Computed values

Crystal & Space group & System & Method & Remark & net spin moment [μ_B/atom] & measured \\
\hline
PuTl3 & No. 221 & +4.5% biaxial strain in the (111) plane, other dimensions held & TM & - & 0.0 & - \\
MoRh8 & I4/mmm & - & DFT-r2SCAN & - & 0.0 & - \\
Co2Pt5Ni3 & No. 12 & - & SOGGA & - & 0.8 & - \\
Cs3In2Cl9 & No. 167 & - & DFT-HSE06 & - & 0.0 & - \\
Zn2N & No. 166 & - & DFT-r2SCAN & - & 0.0 & - \\
Be15Al4O21 & No. 8 & - & DFT-r2SCAN & - & 0.0 & - \\
Nd5AsS5 & No. 12 & - & DFT-r2SCAN & 4f moments left out & 0.0 & - \\
YV2Fe10 & No. 71 & - & DFT-r2SCAN & - & 1.5 & YV2Fe10 (ThMn12 type, I4/mmm): saturation moment per atom = 1.093 μB (293 K) \\
Fe3Ni7Pd2 & No. 12 & - & DFT-r2SCAN & - & 1.2 & - \\
Bi2MoO6 & No. 41 & - & DFT-HSE06 & - & 0.0 & - \\
LaCo2Al3 & Cmcm & - & DFT-r2SCAN & - & 0.0 & - \\
Ni12ZnSi3 & No. 123 & - & DFT-r2SCAN & - & 0.2 & - \\
Na2YbNb2O7 & No. 44 & - & DFT-r2SCAN & - & 0.0 & - \\
Pa2U2Se7 & No. 44 & - & DFT-r2SCAN & - & 0.0 & - \\
LaGdNi4In2 & No. 25 & - & DFT-r2SCAN & - & 0.9 & - \\
BaCaCrF7 & No. 14 & - & r2SCAN+U & the magnetic order is undecided & 0.3 & - \\
TlPbVBr6 & No. 149 & - & r2SCAN+U+rVV10 & - & 0.2 & - \\